According to r²SCAN+rVV10, SrCaZnSb<sub>2</sub> (Cmc2<sub>1</sub>) (for T = 300 K) has a lattice thermal conductivity within one 100 nm grain (a) of 1.9 W/(m K), a lattice thermal conductivity within one 100 nm grain (b) of 1.3 W/(m K) and a lattice thermal conductivity within one 100 nm grain (c) of 1.1 W/(m K).
According to r²SCAN+rVV10, BiScTe<sub>3</sub> (R3m) (for T = 300 K) has a lattice thermal conductivity within one 100 nm grain (a) of 2.1 W/(m K), a lattice thermal conductivity within one 100 nm grain (b) of 2.1 W/(m K) and a lattice thermal conductivity within one 100 nm grain (c) of 0.40 W/(m K).